We ran r2SCAN on ZnAu₅La (I-4m2) and found that its interband ε2 averaged over 800–2500 nm is 41. When Ti4SnGeN2 (P-6m2) is calculated with r2SCAN, the interband ε2 averaged over 800–2500 nm is 36. When Al₄Ga₂CuLa (P4/mmm) is calculated with r2SCAN, the interband ε2 averaged over 800–2500 nm is 41. When UCoP2 (P4/nmm) is calculated with r2SCAN, the interband ε2 averaged over 800–2500 nm is 34.